Computed values

GGA-PBEsol gives Sr2CeSnO6 [P4/mmm] (at 9 GPa) a volumetric strain of -5.587 %.

GGA-PBEsol predicts that hexagonal close-packed metallic silver (at p = 3 GPa) has a volumetric strain of -2.353 %.

r²SCAN gives nitratine (nitrate of soda) (at p = 7.5 GPa) a volumetric strain of -13.94 %.

GGA-PBEsol predicts that PtCu [P4/mmm] (at 6 GPa) has a volumetric strain of -2.484 %.

GGA-PBEsol predicts that Lu [P63/mmc] (at 2 GPa) has a volumetric strain of -3.617 %.

GGA-PBEsol gives wurtzite ZnSe [P63mc] (at 1 GPa) a volumetric strain of -1.449 %.

GGA-PBEsol gives AgGaOS [P3m1] (at p = 5 GPa) a volumetric strain of -5.253 %.

GGA-PBEsol predicts that Ti2AlC MAX phase (at p = 10 GPa) has a volumetric strain of -5.857 %.

GGA-PBEsol predicts that calcite-type magnesium carbonate (at p = 3 GPa) has a volumetric strain of -2.548 %.

GGA-PBEsol predicts that wurtzite zinc monoxide (at p = 8 GPa) has a volumetric strain of -4.757 %.

GGA-PBEsol gives PbRuP2 [R3m] (at p = 2 GPa) a volumetric strain of -2.336 %.

r²SCAN gives K6ZnSe4 [P63mc] (at p = 1.5 GPa) a volumetric strain of -5.945 %.

GGA-PBEsol predicts that O3-NaScO2 (at p = 2 GPa) has a volumetric strain of -1.760 %.

GGA-PBEsol gives ditantalum silicide [I4/mcm] (at p = 16 GPa) a volumetric strain of -6.014 %.

GGA-PBEsol gives rutile magnesium difluoride [P42/mnm] (at p = 6 GPa) a volumetric strain of -5.313 %.

GGA-PBEsol predicts that wurtzite indium mononitride (at p = 4.5 GPa) has a volumetric strain of -3.029 %.